Simulation summary

LaZn3Ga (I4mm) | r²SCAN | cell volume V (Z = 2) 194.1 Å³ | volume per atom 19.41 Å³